Compound  Space group  Functional  Unit cell volume (40 atoms) [Å³]  Volume per atom [Å³]
Li2Mn2Hg13O3  C2/m, no. 12  r2SCAN  811.2  20.28